CdI2-type hafnium disulphide, Cl substitutional on S by r²SCAN+rVV10 with HSE06 band edges (remark: further charges may be stable) → (1+/0) donor level above the valence band 1.83 eV, donor ionization energy (1+/0) 0.02 eV
Ca2O3Zn (space group #36), O interstitial by r²SCAN with HSE06 band edges → (1+/0) donor level above the valence band 0.76 eV, donor ionization energy (1+/0) 3.31 eV, acceptor ionization energy (0/1-) 1.61 eV, (0/1-) acceptor level below the conduction band 2.46 eV, (1-/2-) double acceptor level above the valence band 2.37 eV, (1-/2-) double acceptor level below the conduction band 1.70 eV
amorphous Ga2O3, In on Ga's site, mean over sites by HSE06 (remark: this method failed its lab check; a learned potential made the glass; only 3 of 6 sites gave a value; often metastable) → acceptor ionization energy (0/1-) 4.79 eV, (0/1-) acceptor level below the conduction band -1.07 eV, (1-/2-) double acceptor level above the valence band 3.33 eV, (1-/2-) double acceptor level below the conduction band 0.39 eV
GeO4Pd (space group #12), Al substitutional on Ge by r²SCAN+rVV10 with HSE06 band edges → (1+/0) donor level above the valence band 0.78 eV, donor ionization energy (1+/0) 2.33 eV, acceptor ionization energy (0/1-) 1.24 eV, (0/1-) acceptor level below the conduction band 1.87 eV
ferroelectric orthorhombic hafnia, complex formed by a La substitutional on Hf and a La substitutional on Hf by r²SCAN (remark: the host may rearrange around La_Hf–La_Hf(+2); the host may rearrange around La_Hf–La_Hf(+1)) → (2+/1+) double donor level above the valence band -0.08 eV
BiSnBS4 (space group P21), Bi vacancy by r²SCAN+rVV10 with HSE06 band edges (remark: further charges may be stable) → (1+/1-) transition level above the valence band 0.66 eV, (1+/1-) transition level below the conduction band 1.40 eV, (1-/3-) transition level above the valence band 0.93 eV, (1-/3-) transition level below the conduction band 1.12 eV
F2Sr2Te (space group #139), antisite F on the Te sublattice by HSE06 → (1+/0) donor level above the valence band 2.30 eV, donor ionization energy (1+/0) 0.82 eV, acceptor ionization energy (0/1-) 2.93 eV, (0/1-) acceptor level below the conduction band 0.19 eV
NdB3O6 (space group C2/c), interstitial Nd by r²SCAN with HSE06 band edges (remark: 4f levels left out) → (3+/2+) triple donor level above the valence band 4.16 eV, (3+/2+) triple donor level below the conduction band 3.23 eV, acceptor ionization energy (0/1-) 6.17 eV, (1-/2-) double acceptor level above the valence band 6.26 eV
ceria (cerium dioxide), interstitial Al by HSE06 → (3+/2+) triple donor level above the valence band 2.90 eV, (3+/2+) triple donor level below the conduction band 0.61 eV
strontium yttrium oxide (space group #227), Mg substitutional on Y by HSE06 (remark: further charges may be stable) → (1+/1-) transition level above the valence band 0.82 eV, (1+/1-) transition level below the conduction band 4.46 eV
cassiterite (stannic oxide), complex formed by an O monovacancy and a N substitutional on O by PBE0 (remark: N_O–v_O(+6) may not be converged; the host may rearrange around N_O–v_O(+6)) → (6+/2+) transition level above the valence band 0.58 eV
Be2Si2As3P (space group C2), C on As's site, site 4c at 0.25 0.26 0.77 by r²SCAN with HSE06 band edges → acceptor ionization energy (0/1-) 0.05 eV, (0/1-) acceptor level below the conduction band 1.56 eV
amorphous MgAl2O4, interstitial F, mean over sites by HSE06 (remark: this method failed its lab check; a learned potential made the glass) → acceptor ionization energy (0/1-) 0.86 eV, (0/1-) acceptor level below the conduction band 4.32 eV
inverse spinel Zn2SnO4 (space group Imma), N on O's site, site 8i at 0.23 0.25 0.0 by HSE06 → acceptor ionization energy (0/1-) 1.36 eV, (0/1-) acceptor level below the conduction band 1.46 eV
UO3 (space group Pm-3m), interstitial Li by HSE06 (remark: The perfect crystal gains by a distortion that a defect or a carrier set off in another calculation, so it is probably unstable at 0 K, and these numbers are for the undistorted form) → (1+/0) donor level above the valence band 2.17 eV, donor ionization energy (1+/0) 1.07 eV
sillimanite (Al2O5Si) (space group #62), O monovacancy, Wyckoff position 4c at (0.0, 0.25, 0.52) by HSE06 (remark: further charges may be stable) → (2+/0) transition level above the valence band 3.76 eV, (2+/0) transition level below the conduction band 3.31 eV